We ran dielectric-dependent PBE0 on the amorphous Al0.9Ta0.1O1.6/GaN insulator-semiconductor interface (remark: a learned potential made the glass) and found that its calculated forbidden gap width of the dielectric is 7.16 eV. When the amorphous Al2Zn2O5/4H-SiC insulator-semiconductor interface is calculated with dielectric-dependent PBE0 (remark: a learned potential made the glass), the calculated forbidden gap width of the dielectric is 5.299 eV.